## Tb₃ReO₇ (Amm2)
r2SCAN and HSE06 results
second-order elastic constant C11: 287 GPa
second-order elastic constant C12: 129 GPa
second-order elastic constant C13: 78.7 GPa
second-order elastic constant C22: 314 GPa
second-order elastic constant C23: 109 GPa
second-order elastic constant C33: 161 GPa

## MnInTeO₆ (Pc)
r2SCAN+U results
second-order elastic constant C44: 82.7 GPa
second-order elastic constant C55: 82.6 GPa
second-order elastic constant C66: 123 GPa
second-order elastic constant C15: 3.6 GPa
second-order elastic constant C25: 2.9 GPa
second-order elastic constant C35: -13.3 GPa

## Ba7IrAu3 (Cm)
DFT-r2SCAN results
second-order elastic constant C44: 4.0 GPa
second-order elastic constant C55: 10.7 GPa
second-order elastic constant C66: 7.8 GPa
second-order elastic constant C15: 2.1 GPa
second-order elastic constant C25: -0.7 GPa
second-order elastic constant C35: 4.4 GPa

## AuSe₂ (P2₁/m)
DFT-r2SCAN results
second-order elastic constant C46: 4.7 GPa

## Ni₅Si (C2/m)
DFT-r2SCAN results
second-order elastic constant C44: 133 GPa
second-order elastic constant C55: 79.7 GPa
second-order elastic constant C66: 133 GPa
second-order elastic constant C15: 44.6 GPa
second-order elastic constant C25: 6.0 GPa
second-order elastic constant C35: -47.1 GPa

## BaAg₂SnSb₂ (P3̄m1)
r2SCAN+rVV10 results
second-order elastic constant C11: 99.3 GPa
second-order elastic constant C12: 45.8 GPa
second-order elastic constant C13: 38.7 GPa
second-order elastic constant C33: 44.9 GPa
second-order elastic constant C44: 25.4 GPa
second-order elastic constant C14: 6.1 GPa

## Ba₇Sb₃O₂ (I4/mmm)
r2SCAN+rVV10 results
second-order elastic constant C11: 74.6 GPa
second-order elastic constant C12: 26.1 GPa
second-order elastic constant C13: 27.1 GPa
second-order elastic constant C33: 57.6 GPa
second-order elastic constant C44: 18.8 GPa
second-order elastic constant C66: 24.3 GPa

## BaCa(BO₃)F (Cm)
DFT-r2SCAN results
second-order elastic constant C46: 1.1 GPa

## NbAu (Cmme)
DFT-r2SCAN results
second-order elastic constant C44: 13.9 GPa
second-order elastic constant C55: 61.1 GPa
second-order elastic constant C66: 37.8 GPa

## LaCr₆S₈ (R3̄)
DFT-r2SCAN results
second-order elastic constant C15: 1.3 GPa

## Sc₄Co₂NiGa (R3̄m)
DFT-r2SCAN results
second-order elastic constant C11: 186 GPa
second-order elastic constant C12: 60.9 GPa
second-order elastic constant C13: 47.7 GPa
second-order elastic constant C33: 199 GPa
second-order elastic constant C44: 61.8 GPa
second-order elastic constant C14: -11.3 GPa

## NiP₄O₁₁ (P1̄)
r2SCAN+U results
second-order elastic constant C24: 2.4 GPa
second-order elastic constant C25: 4.2 GPa
second-order elastic constant C26: -2.5 GPa
second-order elastic constant C34: 8.0 GPa
second-order elastic constant C35: 9.2 GPa
second-order elastic constant C36: -2.1 GPa

## Rb₂U(PO₄)₂ (P3̄)
r2SCAN+U results
second-order elastic constant C15: 0.1 GPa

## Magnéli phase Ti₉O₁₇
r2SCAN+U results
second-order elastic constant C24: 15.0 GPa
second-order elastic constant C25: 8.2 GPa
second-order elastic constant C26: -4.6 GPa
second-order elastic constant C34: 11.5 GPa
second-order elastic constant C35: 4.5 GPa
second-order elastic constant C36: 18.7 GPa

## AlTaO₄ (Pnc2)
DFT-r2SCAN results
second-order elastic constant C11: 415 GPa
second-order elastic constant C12: 170 GPa
second-order elastic constant C13: 106 GPa
second-order elastic constant C22: 391 GPa
second-order elastic constant C23: 181 GPa
second-order elastic constant C33: 326 GPa

## Cs₂Se₃ (Cmc2₁)
r2SCAN+rVV10 and r2SCAN results
second-order elastic constant C11: 22.8 GPa
second-order elastic constant C12: 13.7 GPa
second-order elastic constant C13: 8.3 GPa
second-order elastic constant C22: 25.7 GPa
second-order elastic constant C23: 10.0 GPa
second-order elastic constant C33: 20.9 GPa